Simulation summary

With r2SCAN meta-GGA, we obtain for Sc2Mg2Ti (space group I4/mmm, No. 139) a Sc–Ti nearest-neighbor distance of 3.03 Å and a smallest magnesium–magnesium separation d_min of 3.11 Å.

Calculations on LaPtAlSi2 (space group I4mm, No. 107) with SCAN+rVV10 yield a calculated energy gap of 0.0 eV.

Calculations on Cu3SbTe4 (space group I-42m, No. 121) with PET-OMAD-S (machine-learned potential) yield a G_VRH of 17.12 GPa, an E_Hill of 46.54 GPa, an elastic tensor component C11 of 71.32 GPa, an elastic tensor component C12 of 47.58 GPa, an elastic tensor component C13 of 46.94 GPa and an elastic tensor component C33 of 68.70 GPa.

With HISS, we obtain for the (100) surface of Rb3Mn2Br7 (space group I4/mmm) (7.9 Å film) (remark: not the ground state) a surface ionisation energy of 6.0 eV.

With GGA-PBEsol, we obtain for As2TlO4F (space group C2/m) a mean atomic volume of 13 Å^3/atom.

With HSE06 hybrid DFT, we obtain for ZnSnAs2(110) on top of ZnSnP2(110) (remark: not checked against measurements) an Ev(ZnSnAs2) - Ev(ZnSnP2) of 0.42 eV and an Ec(ZnSnAs2) - Ec(ZnSnP2) of -0.64 eV.

With r2SCAN+rVV10, we obtain for V3Sb(100) on TbN(100) a shortest nearest-neighbor distance across the interface of 1.85 Å and an interface dipole of 0.962 eV.

Calculations on Cs3LuAs2 (space group Ibam, No. 72) with r2SCAN+rVV10 yield an occupied As 4s band center relative to the valence band maximum of -9.17 eV, a 4p-projected electron count per As site in the occupied bands of 4.5 and an occupied As 4p band center relative to the valence band maximum of -1.04 eV.